Computed values

When PbBi2Po2Te2 [R-3m] is calculated with r2SCAN+rVV10, the unit-cell volume (hexagonal axes, 21 atoms) is 744.0 Å³.
We ran r2SCAN on Zn3Hf [I4/mmm, no. 139] and found that its unit-cell volume (16 atoms) is 255.7 Å³.
When Hg2I3Br [R3m] is calculated with r2SCAN, the unit-cell volume (hexagonal axes) is 2959 Å³ and the number of formula units Z is 9.
When BiNi2Ho2 [Cmmm, no. 65] is calculated with r2SCAN, the unit-cell volume is 206.0 Å³ and the number of atoms in the cell is 10.